First-principles data

monoclinic La6Sb3SeS2 (C2/m, no. 12) was studied in PBEsol, where its cell volume equals 715.3 Å³ and its number of formula units Z equals 2.